Crystal & Space group & Theory & Remark & Result \\
\hline
TiPtNiZn & I-4m2 & PBEsol & - & volume of the unit cell (Z = 2) 106.5 Å³; volume per atom 13.31 Å³ \\
trigonal LaB12H12 & P31c & r2SCAN & - & unit cell volume (Z = 2) 490.0 Å³ \\
orthorhombic Bi5O7I & Ibca & r2SCAN & - & volume of the unit cell (104 atoms) 2084 Å³ \\
tetragonal Ga2AuSrSi & I4mm & r2SCAN & - & volume of the conventional unit cell (Z = 2) 205.1 Å³ \\
monoclinic LaSeO3Cl & P2_1/m & HSE06 & - & conventional cell volume 282.9 Å³; number of formula units Z 2 \\
monoclinic NbTaP4 & Cm & PET-MAD-S 1.6 (machine-learned potential) & - & unit-cell volume 192.6 Å³; number of atoms in the cell 12 \\
rhombohedral BiAl5P4 & R-3m & r2SCAN+rVV10 & - & cell volume V (hexagonal axes, 30 atoms) 537.0 Å³ \\
tetragonal TiSc4N4 & I4/m & r2SCAN & - & unit cell volume 221.5 Å³; number of atoms in the cell 18 \\
monoclinic NbHf7N8 & C2/m & rSCAN & - & cell volume V 363.8 Å³; number of formula units Z 2 \\
tetragonal GaPt2Sc & I-4m2 & r2SCAN+D3(BJ)-ATM+SOC & - & unit cell volume 126.5 Å³; number of formula units Z 2 \\
orthorhombic PtRu3Mo2W2 & Cmm2 & PET-OMat-S (machine-learned potential) & - & volume of the conventional unit cell (Z = 2) 240.3 Å³ \\
monoclinic Cd5S2SeTe2 & Cm & PET-OMAD-S (machine-learned potential) & - & unit cell volume 577.8 Å³; number of formula units Z 2 \\
rhombohedral SnIn2MgO6 & R3 & LDA & - & cell volume (hexagonal axes, Z = 3) 348.3 Å³ \\
C15 Co2Nb & - & BLYP & - & unit cell volume 318.1 Å³; number of formula units Z 8; volume per atom 13.25 Å³ \\
Sc4AlN5 & R-3m & BLYP & - & unit cell volume (hexagonal axes) 337.8 Å³; number of atoms in the cell 30; volume per atom 11.26 Å³ \\
trigonal PtBS3 & P-31m & r2SCAN & - & cell volume V 180.5 Å³; number of formula units Z 2 \\
tetragonal Sn2Ta2La & I4/mmm & r2SCAN & - & conventional cell volume 240.6 Å³; number of atoms in the cell 10 \\
orthorhombic Zr2CSi & Pmn2_1 & PBEsol & - & volume of the unit cell (8 atoms) 120.8 Å³; volume per atom 15.10 Å³ \\
orthorhombic AgTi4N2 & Cmcm & r2SCAN & - & conventional cell volume (28 atoms) 357.6 Å³; volume per atom 12.77 Å³ \\
trigonal GaCrVC & P-3m1 & MACE-MPA-0 (machine-learned potential) & - & volume of the conventional unit cell (8 atoms) 93.28 Å³ \\
rhombohedral HfCaO3 & R-3 & r2SCAN & - & unit cell volume (hexagonal axes) 404.7 Å³; number of formula units Z 6 \\
hexagonal Zn3Ni2Th & P6/mmm & r2SCAN & - & unit cell volume (Z = 1) 94.26 Å³; volume per atom 15.71 Å³ \\
BaSrTi2O6 & Cm & PBEsol & - & volume of the conventional unit cell 245.6 Å³; number of atoms in the cell 20 \\
rhombohedral TiBaO3 & - & rigid-ion Morse (force field) & doubtful & cell volume (hexagonal axes, 15 atoms) 192.4 Å³ \\
CaSn4 & I4/mmm & HSE06 & - & cell volume V 305.6 Å³; number of atoms in the cell 10; volume per atom 30.56 Å³ \\
alpha-Li3N & - & PET-OMat-S (machine-learned potential) & - & unit cell volume (Z = 1) 44.22 Å³ \\
trigonal WMoCV & P3m1 & r2SCAN & - & unit cell volume (4 atoms) 52.01 Å³; volume per atom 13.00 Å³ \\
rhombohedral Hf4TlC2Bi3 & R-3m & r2SCAN & - & cell volume V (hexagonal axes) 1323 Å³; number of formula units Z 6 \\
cubic OsGe & P2_13 & HSE06 & - & unit-cell volume 116.7 Å³; number of formula units Z 4 \\
monoclinic W3Ge5As & C2 & r2SCAN+SOC & - & unit-cell volume 275.2 Å³; number of atoms in the cell 18 \\
trigonal SbBP2 & P3m1 & r2SCAN & - & volume of the unit cell (8 atoms) 157.6 Å³ \\
monoclinic Ti4HfSc3N8 & C2/m & r2SCAN & - & cell volume (Z = 2) 334.7 Å³ \\